Calculated properties

hybrid DFT (HSE06) run on Bi₆Se₅ (C2/m) finished: volume of the unit cell = 646.8 Å³, number of formula units Z = 2
MACE-MPA-0 (machine-learned potential) run on Ta₈BC₃ (P422) finished: unit-cell volume = 158.4 Å³, number of atoms in the cell = 12, volume per atom = 13.20 Å³
hybrid DFT (HSE06) run on Pb7Ni8NbI8O48 (P1) finished: volume of the conventional unit cell (72 atoms) = 959.0 Å³, volume per atom = 13.32 Å³
BLYP run on InOH (Fddd) finished: volume of the conventional unit cell (48 atoms) = 624.1 Å³